compound, space group, system, theory, remark, result
Sr8RuIr3O16, I-4, -, DFT-r2SCAN, -, N_4d(E_F) of Sr in states/(eV·Sr atom) 0.005; N_4d(E_F) of Ru in states/(eV·Ru atom) 0.060; N_5d(E_F) of Ir in states/(eV·Ir atom) 0.23; N_2p(E_F) of O in states/(eV·O atom) 0.023
2H-YCuO2, -, -, DFT (LDA), doubtful, directionally averaged hole effective mass (harmonic mean) 1.565 m₀
C13H11ClO4, P-1, -, r2SCAN+rVV10, -, m_h* along a 2.0 m₀
PaGeMoO6, P-31c, -, r2SCAN+U, -, size of the spin moment per molybdenum atom with spin-orbit interaction included 1.82 μB
CrAsSe, Pca2_1, 90° spiral magnetic order, DFT-PBEsol, -, highest spin moment of any atom 2.832 μB; E − E(FM start) 61.99 meV per Cr atom
CsTlHgBr4, P21/m, -, DFT-HSE06, -, calculated band gap E_g 3.38 eV
Ta14Al, P4_2/mnm, -, DFT-r2SCAN, -, ΔH_f -0.04 eV atom⁻¹
SrZn2Ga2, I4/mmm, -, DFT-r2SCAN, -, ⟨V_Bader⟩(Sr) 19.0 Å³; ⟨V_Bader⟩(Zn) 18.5 Å³; ⟨V_Bader⟩(Ga) 22.3 Å³
Sb2TeS2, R-3m, -, r2SCAN + SOC, "The undoped crystal's own electrons and holes change the coefficient by 10 μV/K or more up to 10¹⁸ per cm³ at 600 K and up to 10¹⁹ at 900 K, and the second set's often at heavier doping and lower temperature too. Those values, of which some even have their sign reversed, hang on the gap, and on giving electrons and holes the same relaxation time. r2SCAN usually makes a gap too narrow. HSE06 gives these bands a gap of 1.08 eV", intrinsic Seebeck coefficient at 600 K -253 uV/K; intrinsic Seebeck coefficient at 900 K -153 uV/K
K2AmP4O12, I-4, -, r2SCAN shifted to the HSE06 gap, -, "calculated energy difference ΔE (absorption onset minus band gap) 1.50 eV; energy at which direct absorption first reaches 10 per micrometre 3.72 eV; linear absorption coefficient (direct transitions, 589 nm) 0.044 per μm; η_max of an ideal 0.5 μm thick solar cell (direct transitions only) 4.6 %"
Hg(PF6)Cl, C2, -, r2SCAN+rVV10, -, P-site V_zz -0.26 ×10²¹ V/m²; P quadrupolar asymmetry parameter η_Q 0.43; Cl-site V_zz 26.5 ×10²¹ V/m²; Cl quadrupolar asymmetry parameter η_Q 0.59; abs(C_Q) for Cl 52.3 MHz; highest Cl NQR frequency 27.7 MHz
K2Zn(H2P2O7)2·2H2O, P-1, -, r2SCAN with HSE06 band edges, only lower bounds, E_C − E_F at the n-type dopability limit 3.05 eV
cesium lithium sulfate (CsLiSO4), Pnma, Mg on the Li site, DFT-HSE06, "The perfect crystal gains by a distortion that a defect or a carrier set off in another calculation, so it is probably unstable at 0 K, and these numbers are for the undistorted form", (+/0) thermodynamic transition level above the valence band edge 6.27 eV; (+/0) thermodynamic transition level below the conduction band edge 0.85 eV; (0/-) thermodynamic transition level above the valence band edge 6.92 eV; (0/-) thermodynamic transition level below the conduction band edge 0.20 eV
HfPd9Zn2, P4/mmm, -, DFT-r2SCAN, -, "Drude plasma frequency 4.35 eV; root mean square (RMS) electron velocity on the Fermi surface 3.58 ×10⁵ m/s; ρ_0λ product 11.3 ×10⁻¹⁶ Ω m²; ω_p,min 3.33 eV; max. plasma freq. 4.78 eV; product of resistivity and electron mean free path along the most favourable axis 9.90 ×10⁻¹⁶ Ω m²"
Y5NiS4, C2/m, -, DFT-r2SCAN, -, Re ε_r at 633 nm wavelength -1.8; ε_2 at 633 nm 7.8
Ba2CaIn2As4, C2/m, -, r2SCAN+rVV10, -, high-frequency edge of the phonon DOS 246 cm^-1; highest LO phonon frequency at Γ 246 cm^-1; ⟨ω_ph⟩ 122 cm^-1; Debye temperature θ_D from the average phonon frequency 233 K; largest gap in the vibrational density of states (VDOS) 10 cm^-1; ZPE 22.6 meV atom⁻¹